DFT results

| Compound | Method | Remark | Result |
|---|---|---|---|
| Ti₃AlN (100) on PbTe (100) | r²SCAN+rVV10 | this method failed a lab check: work of separation | work of separation 1.39 J/m² |
| Pt₂Si₃ (0001) on Ta₂GaC (0001) | r²SCAN+rVV10 | - | work of separation 4.44 J/m²; shortest distance across 2.58 Å; contact potential -0.606 eV |
| YGe₃ (010) on NdTe (100) | r²SCAN+rVV10 | - | work of separation 1.61 J/m²; shortest distance across 2.95 Å; contact potential 1.73 eV |
| MnIr (112) on MgAu (110) | r²SCAN+rVV10 | - | work of separation 2.93 J/m²; shortest distance across 2.66 Å; contact potential 0.137 eV |
| YH₂ (111) on Nb₃S₄ (101̄0) | r²SCAN+rVV10 | - | work of separation 1.66 J/m²; shortest distance across 1.99 Å; contact potential -2.13 eV |
| CdSiAs₂ (101) on CuInSe₂ (101) | r²SCAN+rVV10 | - | work of separation 0.74 J/m²; shortest distance across 2.58 Å; interface dipole -0.10 eV |
| Na (110) on top of Na₂O (111) | r²SCAN+rVV10 | this method failed a lab check: a work of adhesion's change between two substrates | work of separation 0.26 J/m²; work of adhesion (at most twice the metal's surface energy) 0.26 J/m²; contact angle 90 degrees |
| CdO (100) on BaGeO₃ (001) | r²SCAN+rVV10 | - | work of separation 0.703 J/m²; shortest distance across 2.33 Å; interface dipole 1.20 eV |
| Pt (111) on InBi (001), coincidence cell 2 | r²SCAN+rVV10 | - | work of separation 1.73 J/m²; shortest distance across 2.62 Å; contact potential 1.36 eV |
| Na₂Se (111) on GeSb₂Te₄ (0001) | r²SCAN+rVV10 | - | work of separation 0.25 J/m²; shortest distance across 3.13 Å; interface dipole -0.53 eV |
| NaCl (100) on Ba₃P₂O₈ (0001) | r²SCAN+rVV10 | - | work of separation 0.275 J/m²; shortest distance across 2.57 Å; interface dipole 1.16 eV |
| Zn(0001) on ZrO2(001) (baddeleyite structure) | r²SCAN+rVV10 | this method failed a lab check: a work of adhesion's change between two substrates | work of separation 0.64 J/m²; work of adhesion (at most twice the metal's surface energy) 0.64 J/m²; contact angle 84 degrees |
| ScSb (100) on CaH₂ (001) | r²SCAN+rVV10 | this method failed a lab check: work of separation | work of separation 0.82 J/m² |
| W (110) on top of La₂SiO₅ (1̄01) | r²SCAN+rVV10 | this method failed a lab check: a work of adhesion's change between two substrates | work of separation 1.31 J/m²; work of adhesion (at most twice the metal's surface energy) 1.31 J/m²; contact angle 132 degrees |
| WO₃ (001) on MgAs₄ (100) | r²SCAN+rVV10 | - | work of separation 0.74 J/m²; shortest distance across 2.01 Å; interface dipole 1.88 eV |
| Cu (111) on ScB₁₂ (111) | r²SCAN+rVV10 | - | work of separation 4.08 J/m²; shortest distance across 2.09 Å; contact potential -1.11 eV |